orthorhombic TaOs (space group Pnma) by DFT-PBE → volume of the unit cell (8 atoms) 131.8 Å³
trigonal Mo<sub>2</sub>CCl<sub>2</sub> (space group P-3m1) by vdW-DF-cx → cell volume 81.35 Å³, number of atoms in the cell 5
tetragonal TiGeSb (space group P4/nmm) by DFT-r2SCAN → unit cell volume 112.9 Å³, number of atoms in the cell 6
monoclinic LuNbO<sub>4</sub> (space group C2/m) by SevenNet-l3i5 (machine-learned potential) → volume of the unit cell (24 atoms) 363.6 Å³
rhombohedral UPu<sub>6</sub>O<sub>12</sub> (space group R-3) by DFT-r2SCAN → volume of the unit cell (hexagonal axes) 868.7 Å³, number of atoms in the cell 57, volume per atom 15.24 Å³
tetragonal Ag<sub>2</sub>PdSnO<sub>4</sub> (space group I-4m2) by DFT-PBEsol → volume of the conventional unit cell (Z = 2) 202.4 Å³
Zr5CuIn3 (space group P63/mcm) by DFT-r2SCAN → volume of the conventional unit cell 385.7 Å³, number of atoms in the cell 18, volume per atom 21.43 Å³
tetragonal Ba<sub>2</sub>Sr<sub>2</sub>As<sub>2</sub>O (space group I4/mmm) by DFT-HSE06 → unit cell volume (Z = 2) 414.7 Å³, volume per atom 29.62 Å³
tetragonal Ni<sub>6</sub>PdSi (space group P4/mmm) by DFT-r2SCAN → cell volume (Z = 1) 88.64 Å³
monoclinic ordered BiSI<sub>0.75</sub>Cl<sub>0.25</sub> (space group Cm) by rVV10 → unit cell volume 779.3 Å³, number of atoms in the cell 24, volume per atom 32.47 Å³
hexagonal Ta<sub>2</sub>GaSi (space group P6<sub>3</sub>/mmc) by PET-OMAD-S (machine-learned potential) → unit cell volume (Z = 2) 137.0 Å³
monoclinic Zn<sub>3</sub>Mo<sub>2</sub>O<sub>9</sub> (space group P2<sub>1</sub>/m) by DFT-r2SCAN → unit-cell volume 409.6 Å³, number of formula units Z 2
tetragonal U<sub>2</sub>Co<sub>2</sub>Au<sub>5</sub>Ge<sub>4</sub> (space group I4/mmm) by DFT-r2SCAN → unit cell volume 480.0 Å³, number of formula units Z 2
trigonal Mg<sub>2</sub>SCl<sub>2</sub> (space group P-3m1) by DFT (LDA) → unit cell volume (Z = 1) 96.54 Å³
cubic Sr<sub>2</sub>MgTaO<sub>6</sub> (space group Fm-3m) by DFT-r2SCAN → unit cell volume 513.2 Å³, number of formula units Z 4
trigonal GaAl<sub>2</sub>PN<sub>2</sub> (space group P3m1) by DFT (LDA) → volume of the unit cell 78.23 Å³, number of formula units Z 1, volume per atom 13.04 Å³
Ni3GeSe4 (space group Pmm2) by MACE-MPA-0 (machine-learned potential) → unit cell volume 158.7 Å³, number of formula units Z 1
trigonal ordered Ga<sub>0.75</sub>Al<sub>0.25</sub>P (space group P3m1) by DFT-PBEsol → unit cell volume (8 atoms) 161.5 Å³
tetragonal CaN<sub>2</sub> (space group I4/mmm) by DFT-PBEsol → cell volume V (6 atoms) 74.16 Å³
orthorhombic Sr<sub>2</sub>PdAuZn<sub>2</sub> (space group Pmc2<sub>1</sub>) by DFT-PBEsol → cell volume V 265.9 Å³, number of formula units Z 2
tetragonal ordered Cs<sub>0.5</sub>K<sub>0.25</sub>Rb<sub>0.25</sub>CaSb (space group I4mm) by PET-OMat-S (machine-learned potential) → cell volume 1020 Å³, number of atoms in the cell 24
CuInGa3 (space group P21/m) by r2SCAN+SOC → volume of the unit cell (10 atoms) 177.7 Å³
ScAlO3 (space group C2/c) by MACE-MPA-0 (machine-learned potential) → unit-cell volume 193.0 Å³, number of atoms in the cell 20, volume per atom 9.652 Å³
RbC8 (space group Fddd) by DFT-PBE → unit cell volume (Z = 8) 988.0 Å³, volume per atom 13.72 Å³
monoclinic ZnCo<sub>4</sub>O<sub>7</sub> (space group C2/c) by PBE+U → volume of the unit cell (Z = 4) 601.0 Å³, volume per atom 12.52 Å³
ThSi2-type USi<sub>2</sub> by MS2 → unit cell volume (Z = 4) 205.8 Å³
Sr2Pt4In3 (space group Cmce) by DFT-r2SCAN → volume of the unit cell 778.0 Å³, number of atoms in the cell 36
orthorhombic PbLaLuS<sub>4</sub> (space group Pnma) by DFT-r2SCAN → cell volume V 695.5 Å³, number of formula units Z 4
tetragonal Cs<sub>2</sub>RhClBr<sub>5</sub> (space group I4mm) by DFT-PBEsol → unit-cell volume (Z = 2) 568.8 Å³
monoclinic V<sub>3</sub>ReOs<sub>2</sub>Be<sub>2</sub> (space group C2) by DFT-PBE → cell volume 201.0 Å³, number of atoms in the cell 16
monoclinic Zn<sub>3</sub>Sn<sub>3</sub>As<sub>2</sub>P<sub>4</sub> (space group Cm) by DFT-r2SCAN → unit cell volume 564.0 Å³, number of formula units Z 2
tetragonal TaNbWCu (space group P4mm) by optB88-vdW → conventional cell volume (4 atoms) 64.43 Å³